Calculated properties

G0W0 from HSE06 predicts that FeVO$_3$ (space group R-3) (start: HSE06) has a G₀W₀(HSE06) fundamental gap of 1.64 eV, a smallest same-spin direct gap from G0W0 on top of HSE06 of 1.82 eV, a spin splitting of the conduction band edge (HSE06+G0W0) of 1.94 eV and a valence band edge spin splitting (HSE06+G0W0) of 2.02 eV.